Calculations on Co6TaTi in P4/mmm, No. 123 with EAM (force field) yield a cell volume V of 99.88 Å³, a number of formula units Z of 1 and a volume per atom of 12.49 Å³.